According to r2SCAN, VAg3F8 (C222) has an electric field gradient Vzz at V of 4.21 ×10²¹ V/m², an asymmetry parameter η of the V EFG tensor of 0.36, a magnitude of CQ(V) of 5.29 MHz and a highest-frequency V NQR line of 1.12 MHz.
At the r2SCAN level, ordered Hf0.5Ti0.5Zn2 (Pmmm) shows a G of 75.0 GPa, a Young's modulus (Y) of 185 GPa, a Poisson's coefficient ν of 0.23, a crystal density of 8.56 g/cm3, an inverse volume compressibility of 115 GPa and a universal anisotropy of 0.15.
According to r2SCAN+rVV10, Fm-3m NiO(100) on R-3m KYS2(10-14) has a work of separation W_sep of 0.625 J m-2, a closest atomic contact across the interface of 2.56 Å and an interfacial dipole of 0.824 eV.
At the r2SCAN level, GaIrNi (C2/m) shows a normalized volume derivative of the magnetic moment, (V/M)(dM/dV) of 1.83 and an inverse volume compressibility of 227 GPa.
At the DD-RSH-CAM level, ordered TiPtSn0.75Si0.25 (Amm2) shows a calculated Eg (direct) of 1.083 eV.
At the r2SCAN+rVV10 shifted to the HSE06 gap level, PuNpRb2Se4 (P2/m) shows a RI (long-wavelength limit) of 2.36, an ε_inf of 5.59, an index of refraction at 589 nm of 2.75, a long-wavelength birefringence of 0.331, a birefringence at a wavelength of 589 nm of 0.949 and a direct optical absorption onset E_onset at 1 μm⁻¹ of 1.81 eV.
At the HSE06 level, AuHgKS2 (P2/c) shows a calculated bandgap of 2.43 eV.
At the r2SCAN level, InMgSr2 (P4/mmm) shows a width of the hyperbolic frequency range of 0.00 eV and an average interband contribution to Im(ε) in the 800–2500 nm range of 33.